Crystal	Symmetry	Theory	Result
scheelite-type DyVO₄	-	r²SCAN	cell volume V 281.8 Å³; number of atoms in the cell 24
Lu₃PS₃	Pmmm	r²SCAN	cell volume V (Z = 1) 160.7 Å³; volume per atom 22.96 Å³